crystal; space group; system; theory; remark; result
Y₅S₆; C2/m, No. 12; [010], [001] shear strain component = +1.12%; PET-OMat-S (machine-learned potential); -; "energy relative to the unstrained cell 0.389 meV/atom; shear stress 0.488 GPa"
macedonite (PbTiO₃); -; uniaxially strained by -3.6% along [100], zero transverse strain; SevenNet-0 (machine-learned potential); -; "energy relative to the unstrained cell 9.348 meV/atom; uniaxial stress, positive in tension -5.996 GPa"
Mg₂AlBiO₆; R3, No. 146; ε_biax = +1.6% in the (0001) plane; MACE-MPA-0 (machine-learned potential); -; "energy relative to the unstrained cell 5.739 meV/atom; mean in-plane stress, positive in tension 5.088 GPa"
C₄H₈N₁₀O₈; P1̄, No. 2; ε_biax = -1.6% in the (010) plane; r2SCAN+D3(BJ); -; "energy relative to the unstrained cell 0.489 meV/atom; mean in-plane stress, positive in tension -0.530 GPa"
FeCo6Ga3; P21/m; -1.5% uniaxial strain along [100]; MACE-MPA-0 (machine-learned potential); -; "energy relative to the unstrained cell 1.867 meV/atom; uniaxial stress, positive in tension -3.373 GPa"
Mn2PtGe; P4/mmm; -2.4% uniaxial strain along [100]; SevenNet-0 (machine-learned potential); -; "energy relative to the unstrained cell 1.831 meV/atom; uniaxial stress, positive in tension -1.613 GPa"
CrNb₂CN₂; Immm, No. 71; ε_biax = -1.5% in the (010) plane; DFT-PBEsol; doubtful; energy relative to the unstrained cell 9.536 meV/atom
LuScAs₂O₈; I4̄m2, No. 119; [001], [100] shear strain component = +4.5%; DFT (LDA); -; "energy relative to the unstrained cell 5.840 meV/atom; shear stress 3.511 GPa"
InN; -; ε_biax = +2.25% in the (0001) plane, all other strains zero; DFT-r2SCAN; doubtful: two programs disagree under PBEsol; energy relative to the unstrained cell 14.87 meV/atom
Cu₂CdSiS₄; Pmn2₁, No. 31; uniaxial strain ∥ [010]: +0.75%; DFT-PBEsol; -; "energy relative to the unstrained cell 0.269 meV/atom; uniaxial stress, positive in tension 0.616 GPa"
ordered Mg₀.₅Cd₀.₅SiP₂; I4̄, No. 82; ε_biax = -2.4% in the (001) plane; DFT-PBEsol; -; "energy relative to the unstrained cell 7.216 meV/atom; mean in-plane stress, positive in tension -2.384 GPa"
ordered Ge₆.₅Si₀.₅C; Cm, No. 8; uniaxial strain ∥ [001]: -1%; DFT-PBEsol; -; "energy relative to the unstrained cell 0.852 meV/atom; uniaxial stress, positive in tension -1.404 GPa"
BaSi₇P₁₀; P1, No. 1; ε_biax = +1.6% in the (001) plane, all other strains zero; DFT-r2SCAN; -; "energy relative to the unstrained cell 4.918 meV/atom; mean in-plane stress, positive in tension 2.376 GPa"
CuPt-ordered In₀.₅Al₀.₅P; -; uniaxial strain ∥ [0001]: +1%; DFT-r2SCAN; -; "energy relative to the unstrained cell 0.962 meV/atom; uniaxial stress, positive in tension 1.367 GPa"
LiNbO3-type ZnTiO₃; -; uniaxial strain ∥ [0001]: +3.6%; DFT-r2SCAN; -; "energy relative to the unstrained cell 8.108 meV/atom; uniaxial stress, positive in tension 7.324 GPa"
Ag2ZnSnS4; Pc; +1.5% biaxial strain in the (001) plane, other dimensions held; DFT-r2SCAN; -; "energy relative to the unstrained cell 4.253 meV/atom; mean in-plane stress, positive in tension 1.909 GPa"
RaSr₂Se₃; P3̄m1, No. 164; ε_biax = -1% in the (112̄0) plane; DFT-PBEsol; -; "energy relative to the unstrained cell 1.681 meV/atom; mean in-plane stress, positive in tension -0.844 GPa"
triclinic CaGe₂O₅; -; ε_biax = +1% in the (100) plane; DFT-PBEsol; -; "energy relative to the unstrained cell 1.987 meV/atom; mean in-plane stress, positive in tension 2.767 GPa"
Pd₆NiAg; P4/mmm, No. 123; uniaxially strained by +1% along [001], zero transverse strain; EAM (force field); -; "energy relative to the unstrained cell 0.926 meV/atom; uniaxial stress, positive in tension 2.006 GPa"
purple plague (AuAl₂); -; uniaxial strain ∥ [110]: -2%; MACE-MPA-0 (machine-learned potential); -; "energy relative to the unstrained cell 2.959 meV/atom; uniaxial stress, positive in tension -2.475 GPa"
K2NiF4-type Ca₂SiO₄; -; ε_biax = +3% in the (100) plane, all other strains zero; DFT-PBEsol; -; "energy relative to the unstrained cell 21.36 meV/atom; mean in-plane stress, positive in tension 10.05 GPa"
Ba₂AlNbO₆; Fm3̄m, No. 225; uniaxial strain ∥ [111]: -1.2%; DFT-PBEsol; -; "energy relative to the unstrained cell 1.766 meV/atom; uniaxial stress, positive in tension -3.792 GPa"
Pd; -; ε_biax = -0.75% in the (111) plane; GFN1-xTB (tight binding); -; "energy relative to the unstrained cell 0.287 meV/atom; mean in-plane stress, positive in tension -0.601 GPa"
Hg₆ZnCd₅Se₄Te₈; Fmm2, No. 42; [100], [010] shear strain component = +2.4%; SOGGA11; -; "energy relative to the unstrained cell 0.578 meV/atom; shear stress 0.216 GPa"
ordered Al₀.₅Ga₀.₅N; P3m1, No. 156; uniaxially strained by +2.4% along [112̄0], zero transverse strain; MACE-MPA-0+D3(BJ) (machine-learned potential); -; "energy relative to the unstrained cell 6.700 meV/atom; uniaxial stress, positive in tension 8.054 GPa"
Ti₂V₂C₃; R3m, No. 160; ε_biax = -1% in the (0001) plane; PET-OMat-S (machine-learned potential); -; "energy relative to the unstrained cell 2.788 meV/atom; mean in-plane stress, positive in tension -4.234 GPa"
In₅N₂PAs₂; R3m, No. 160; ε_biax = +2.4% in the (0001) plane, all other strains zero; PET-OMAD-S (machine-learned potential); -; "energy relative to the unstrained cell 12.02 meV/atom; mean in-plane stress, positive in tension 3.439 GPa"
MgBeGe2P4; I-4; -1% biaxial strain in the (110) plane; PET-OMAD-S (machine-learned potential); -; "energy relative to the unstrained cell 1.769 meV/atom; mean in-plane stress, positive in tension -1.489 GPa"
ordered BaZr₀.₅Ti₀.₅O₃; Fm3̄m, No. 225; uniaxial strain ∥ [111]: -0.75%; DFT-r2SCAN; -; "energy relative to the unstrained cell 0.652 meV/atom; uniaxial stress, positive in tension -2.032 GPa"
Y₂AlSi₂; Immm, No. 71; ε_biax = -0.5% in the (001) plane; PET-OMAD-S (machine-learned potential); -; "energy relative to the unstrained cell 0.561 meV/atom; mean in-plane stress, positive in tension -0.911 GPa"
GaSb₃S₃Te₃; Pm, No. 6; uniaxial strain ∥ [010]: -1.5%; r2SCAN+D3(BJ); -; "energy relative to the unstrained cell 1.677 meV/atom; uniaxial stress, positive in tension -1.289 GPa"
TiAg; Pmma, No. 51; ε_biax = -2.4% in the (010) plane; PET-OMat-S (machine-learned potential); -; "energy relative to the unstrained cell 7.844 meV/atom; mean in-plane stress, positive in tension -3.158 GPa"